DFT results

- ZnAlAsSe (R3m, No. 160): r2SCAN meta-GGA formation energy -0.74 eV per atom
- Pnma PtSi(011) on P63mc InN(10-10): r²SCAN+rVV10 with HSE06 band edges (remark: this method failed a lab check: a barrier's change between two metals on one substrate) electron barrier -0.80 eV, hole barrier 1.49 eV
- BaSn3S4 (Cmmm, No. 65): TPSS volume 26.9 Å³ per atom
- TlCrMo2O8 (Pnma, No. 62): r²SCAN+U (remark: without LO-TO splitting) highest zone-center phonon frequency 981 cm⁻¹
- YNiGe3 (Cmmm, No. 65), germanium vacancy hopping, path: the easiest: r²SCAN on a learned potential's paths migration barrier 0.65 eV
- Nb3Fe8Cu (R3m): r2SCAN meta-GGA site moments (Cu) -0.03 μB
- BaZnO2 (P3_121, No. 152), manganese incorporated on the zinc sublattice: HSE06 hybrid DFT transition level above valence band (+3/+2) 0.46 eV, transition level below conduction band (+3/+2) 3.48 eV, transition level above valence band (+2/+1) 0.79 eV, transition level below conduction band (+2/+1) 3.15 eV, transition level above valence band (+1/0) 1.88 eV, transition level below conduction band (+1/0) 2.05 eV
- 4H-SiC, silicon-scandium pair (Si_C–Sc_Si): r2SCAN meta-GGA (remark: Sc_Si–Si_C(+4) may not be converged) transition level above valence band (+4/+3) -0.15 eV
- SiF4 (C2/c, No. 15): DFT-LDA (remark: doubtful) hole mass (harmonic mean over directions) 6.852 m_e
- Cs2NaDyBr6 (Fm-3m, No. 225): r²SCAN+rVV10 (remark: 4f levels left out) calculated least direct gap 4.80 eV
- Eu2Cu(SO4)2(TeO3)2 (P-1): r2SCAN meta-GGA formation energy -1.82 eV per atom
- Ti2TaNbCu8 (C2/m, No. 12), biaxial ε∥ = -2%, (010) plane: r2SCAN meta-GGA lattice constant a 8.315 Å, lattice constant b 5.156 Å, lattice constant c 8.313 Å, density 9.447 g/cm³, mean distance to the nearest neighbour 2.457 Å, shortest distance from Ta to its first shell of neighbours 2.578 Å
- RbLaSe2(10-11)/protactinium oxytribromide (001) interface: r²SCAN+rVV10 work of separation 0.27 J/m², shortest distance across 3.30 Å, interface dipole -1.05 eV
- C10H10Br2HgN6O2 (P-1, No. 2): r²SCAN+rVV10 energy above hull 210 meV/atom, cohesive energy 4.68 eV/atom, density 2.87 g/cm³, formation energy with spin-orbit coupling -0.208 eV/atom
- Ta6MoFe5 (Cmmm, No. 65): r2SCAN meta-GGA volume 14.7 Å³ per atom
- ScTiFeCo (F-43m): r2SCAN meta-GGA (remark: metallic, and in good metals electrons carry most of the heat) bulk over shear modulus 1.70, longitudinal sound speed 6.01 km/s, transverse sound speed 3.45 km/s, mean sound speed 3.84 km/s, Debye temperature 473 K, minimum lattice thermal conductivity 1.2 W/(m K)
- PtFe5 (C2/m, No. 12), FM ordering: GGA-PBEsol density of states within about 0.2 eV of the Fermi level 0.791 states/eV per atom, spin polarisation near the Fermi level -34.09 %, largest spin moment on one atom 2.657 μB
- wurtzite-derived β-CuGaO2: HSE06 hybrid DFT onset of strong absorption (10 per μm) 2.594 eV, reflectance at 589 nm 16.16 %, refractive index at 589 nm 2.284, extinction coefficient at 589 nm 0.336, refractive index at 193 nm 1.925, extinction coefficient at 193 nm 0.719
- ScTa2O6 (P321): r2SCAN meta-GGA sizes of spin moments (with spin-orbit coupling, Ta) 0.17 μB, net spin moment (with spin-orbit coupling) 0.88 μB per formula unit
- Cd2TeSe (I-42d): r²SCAN+rVV10 elastic constant (C11) 58.5 GPa, elastic constant (C12) 42.5 GPa, elastic constant (C13) 42.7 GPa, elastic constant (C33) 58.8 GPa, elastic constant (C44) 20.7 GPa, elastic constant (C66) 20.1 GPa
- ScInN2 (R3m, No. 160): optB88-vdW volume 15.2 Å³ per atom
- V4CP2N (P-3m1, No. 164), neutral nitrogen antisite on the phosphorus site, 32 atoms per supercell, pure elements as reference: GGA-PBEsol formation energy 0.99 eV
- NbS (Cm, No. 8): r2SCAN meta-GGA states at the Fermi level 0.18 per eV per atom
- Cd3ZnSe4 (P-43m): AMSET without the carriers' screening of phonons (r²SCAN's bands fitted to HSE06's, with spin-orbit coupling) mobility of electrons at 900 K by AMSET 98 cm²/(V s), peak power factor with electrons at 900 K by AMSET 4.6 μW/(cm K²), Seebeck coefficient with 10¹⁹ electrons per cm³ at 900 K by AMSET -186 μV/K, peak figure of merit with electrons at 900 K for an assumed lattice 0.33, mobility of electrons at 900 K by AMSET along the second-best axis 98 cm²/(V s), rate at which polar phonons scatter electrons in the pure crystal at 900 K 118.7 per ps